According to r²SCAN, Ta4Ir5Ga [P2/m] has a shear modulus of 104 GPa and a Young's modulus of 278 GPa.
At the OFR2 level, AgAl [Cmcm] shows a density of states within about 0.2 eV of the Fermi level of 0.244 states/eV per atom.